DFT results

Within r²SCAN+U, CaNi2(BO3)2 [Pnnm] is found to have a largest atomic moment of 1.71 μB, a magnetisation of 0.00 T and a lead of parallel spins over the best other order of -9.5 meV per magnetic atom. Within r²SCAN, harmonic, LaNiH7 [P6_3/mmc] is found to have a lowest optical phonon at Γ (negative if imaginary) by r2SCAN of 70 cm⁻¹, a highest phonon at Γ without the LO shift by r2SCAN of 1927 cm⁻¹, a lowest phonon among the waves that double the cell (negative if imaginary) by r2SCAN of 44 cm⁻¹, a most imaginary phonon (negative, or 0 if there is none) by r2SCAN of 0 cm⁻¹, a top of the phonon spectrum by r2SCAN of 1974 cm⁻¹ and a mean phonon frequency by r2SCAN of 856 cm⁻¹. Zn4As2S [P4/mmm] was studied in PET-OMat-S (machine-learned potential), where its formation energy equals 0.02 eV per atom. Within r2SCAN, TiNbH6 [Pm-3] is found to have a density of 5.10 g/cm³, an energy above competing phases of 192 meV/atom, a cohesive energy of 3.26 eV/atom and a states at Fermi level of 0.25 per eV per atom.